We ran r2SCAN on HfFeCsTe$_4$ (Cm) and found that its formation energy from the elements is -0.7 eV/atom.
We ran r2SCAN on Ti$_3$Zr$_3$B$_2$S$_4$ (P3m1) and found that its formation energy from the elements is -1.4 eV/atom.
When Al$_2$Co$_4$TaTi (P4/mmm) is calculated with r2SCAN, the formation energy from the elements is -0.5 eV/atom.
When ZnMgO$_2$ (R3m) is calculated with MACE-MPA-0 (machine-learned potential), the formation energy from the elements is -2.2 eV/atom.
When famatinite-type Cu$_3$AsSe$_4$ is calculated with HSE06, the formation energy from the elements is -0.2 eV/atom. In experiments on it, the formation enthalpy is -157.2 kJ/mol (298 K, EMF).
When SnZn$_2$HgPd$_4$ (P4/mmm) is calculated with r2SCAN, the formation energy from the elements is -0.4 eV/atom.
When AlAuTe$_2$ (I$\bar{4}$2d) (NM calculation) is calculated with r²SCAN+rVV10, the formation energy from the elements is -0.3 eV/atom.
We ran r²SCAN+rVV10 on MoSi$_3$N$_4$F$_4$ (R3m) and found that its formation energy from the elements is -2.1 eV/atom.
We ran r2SCAN on half-Heusler PtScSb and found that its formation energy from the elements is -1.3 eV/atom.
We ran HSEsol on AlGaLi$_2$Se$_4$ (I$\bar{4}$) and found that its formation energy from the elements is -1.1 eV/atom.
We ran r2SCAN on Ni$_2$Si (C2/m) and found that its formation energy from the elements is -0.5 eV/atom. Experiment gives Ni2Si (Pnma) a formation enthalpy of -132 kJ/mol.
We ran r2SCAN on RbBO$_2$ (Fd$\bar{3}$m) and found that its formation energy from the elements is -2.1 eV/atom. When RbBO2 (R-3c) is measured, the formation enthalpy is -971 kJ/mol (298 K).